When BCFe2 in #38 is calculated with r2SCAN+rVV10, the volume of the conventional unit cell is 66.04 Å³ and the number of formula units Z is 2. When Al3As5Ga2 in #44 is calculated with HSE06 hybrid DFT, the conventional cell volume is 458.9 Å³ and the number of atoms in the cell is 20. We ran DFT (PBEsol) on Fe4N4Na in #87 and found that its unit cell volume (18 atoms) is 169.9 Å³ and its volume per atom is 9.440 Å³. We ran DFT (PBEsol) on Si2WZr in #26 (remark: doubtful: it relaxed to a cell whose proportions differ from the given one's by over 8%) and found that its cell volume V is 124.1 Å³ and its number of atoms in the cell is 8.